Calculations on Hg5TeSe4 (No. 156) with r²SCAN+rVV10 yield a total spin moment per formula unit of 0.00 μB. Calculations on AgZn2AlTe4 (No. 121) with r²SCAN+rVV10 yield a total spin moment per formula unit of 0.00 μB. Calculations on MnRh2Cu6 (No. 12) with r²SCAN (remark: another spin order may be lower) yield a total spin moment per formula unit of 4.30 μB. Calculations on TlV2CrF11 (No. 12) with PBE+U (remark: another spin order may be lower) yield a total spin moment per formula unit of 1.54 μB.